{"compound": "TiP-type HfAs", "space_group": "P63/mmc", "method": "r²SCAN", "volume [Å³ per atom]": 20}
{"compound": "Mn2Rh5CuB2", "space_group": "P4/mbm", "method": "r²SCAN", "quadrupole coupling size (Cu) [MHz]": 2.13, "highest NQR line (Cu) [MHz]": 1.07, "field gradient Vzz (B) [×10²¹ V/m²]": 0.47, "field gradient's asymmetry (B)": 0.28, "quadrupole coupling size (B) [MHz]": 0.466, "highest NQR line (B) [MHz]": 0.236}